Simulation summary

At the r2SCAN+rVV10 level, amorphous La52Hf48 oxide (remark: a learned potential made the glass) shows a Born effective charge averaged over Hf atoms of 4.78 e, a Born effective charge averaged over La atoms of 4.15 e and a Born effective charge averaged over O atoms of -2.57 e.

At the r2SCAN+rVV10 level, amorphous Si51B29Ba20 oxynitride with 21% N (remark: a learned potential made the glass) shows a Born effective charge averaged over B atoms of 2.04 e, a Born effective charge averaged over Ba atoms of 2.63 e, a Born effective charge averaged over N atoms of -2.05 e, a Born effective charge averaged over O atoms of -1.77 e and a Born effective charge averaged over Si atoms of 3.19 e.

According to r2SCAN+rVV10, amorphous 29TiO₂-71TeO₂ (mol%) (remark: a learned potential made the glass) has a Born effective charge averaged over O atoms of -2.36 e, a Born effective charge averaged over Te atoms of 4.49 e and a Born effective charge averaged over Ti atoms of 5.33 e.

According to r2SCAN+rVV10, amorphous 42.9Al₂O₃-48.6MgO-8.6ZrO₂ (mol%) (remark: a learned potential made the glass) has a Born effective charge averaged over Al atoms of 2.70 e, a Born effective charge averaged over Mg atoms of 2.01 e, a Born effective charge averaged over O atoms of -1.89 e and a Born effective charge averaged over Zr atoms of 4.55 e.

According to r2SCAN+rVV10, amorphous Al57B22Ge16Ti5 oxide (remark: a learned potential made the glass) has a Born effective charge averaged over Al atoms of 2.85 e, a Born effective charge averaged over B atoms of 2.27 e, a Born effective charge averaged over Ge atoms of 3.36 e, a Born effective charge averaged over O atoms of -1.78 e and a Born effective charge averaged over Ti atoms of 4.00 e.

According to r2SCAN+rVV10, amorphous 31.6In₂O₃-34.2ZnO-34.2ZrO₂ (mol%) (remark: a learned potential made the glass) has a Born effective charge averaged over In atoms of 3.28 e, a Born effective charge averaged over O atoms of -2.29 e, a Born effective charge averaged over Zn atoms of 2.16 e and a Born effective charge averaged over Zr atoms of 4.95 e.

At the r2SCAN+rVV10 level, amorphous B55Ca45 oxide (remark: a learned potential made the glass) shows a Born effective charge averaged over B atoms of 2.07 e, a Born effective charge averaged over Ca atoms of 2.36 e and a Born effective charge averaged over O atoms of -1.73 e.

At the r2SCAN+rVV10 level, amorphous Si51Al27Ca22 oxide (remark: a learned potential made the glass) shows a Born effective charge averaged over Al atoms of 2.68 e, a Born effective charge averaged over Ca atoms of 2.36 e, a Born effective charge averaged over O atoms of -1.73 e and a Born effective charge averaged over Si atoms of 3.14 e.